Computed values

monoclinic Au1 Cl2 H1 Rb4 (P2/m, no. 10) by HSE06 -> lowest ω_opt(Γ) (< 0 if imaginary) 29.51 cm^-1
1T-TiS2 (P-3m1), +2% uniaxial strain along [11-20], other dimensions held by GFN1-xTB (tight binding) (remark: doubtful: it relaxed to a cell whose proportions differ from the given one's by over 8%) -> lowest ω_opt(Γ) (< 0 if imaginary) 216.2 cm^-1
tetragonal ordered AlP0.75As0.25 (I-42m, no. 121), +2.4% uniaxial strain along [001] by GGA-PBEsol -> lowest ω_opt(Γ) (< 0 if imaginary) 120.7 cm^-1, lattice thermal conductivity (κxx + κyy + κzz)/3 at 300 K 39.25 W/mK, lattice thermal conductivity perpendicular to the c axis at 300 K 39.70 W/mK, c-axis κ_lat at 300 K 38.36 W/mK, average κL at 300 K (isotopically pure) 39.25 W/mK
rhombohedral Ge2 Si3 Sn2 (R3m, no. 160) by SevenNet-l3i5 (machine-learned potential) -> lowest ω_opt(Γ) (< 0 if imaginary) 27.18 cm^-1
tetragonal rubidium lithium tungsten oxide (RbLiWO4) (I-4, no. 82) by PET-OMat-S (machine-learned potential) -> lowest ω_opt(Γ) (< 0 if imaginary) 60.51 cm^-1
tetragonal Ta-Au-Ag compound TaAuAg (P4/nmm, no. 129) by GGA-PBEsol -> lowest ω_opt(Γ) (< 0 if imaginary) 44.81 cm^-1, phonon contribution to the basal-plane electrical resistivity at 300 K 8.010 μΩ-cm, c-axis electron-phonon resistivity at 300 K 21.51 μΩ-cm, electron-phonon coupling constant λ 0.290, electronic mean free path at T = 300 K 15.08 nm
monoclinic barium aluminum oxide (Ba2Al2O5) (C2/m, no. 12) by r²SCAN -> lowest ω_opt(Γ) (< 0 if imaginary) 71.08 cm^-1, lattice thermal conductivity (κxx + κyy + κzz)/3 at 300 K 3.757 W/mK, average κL at 300 K (isotopically pure) 3.764 W/mK
tetragonal PbO, +0.8% uniaxial strain along [100] by rVV10 -> lowest ω_opt(Γ) (< 0 if imaginary) 81.11 cm^-1